Calculations on a film of ZrPtGe(001) on gallium arsenide (111)B with r2SCAN+rVV10 (remark: this method failed a lab check: work of separation) yield a work of separation W_sep of 2.29 J/m².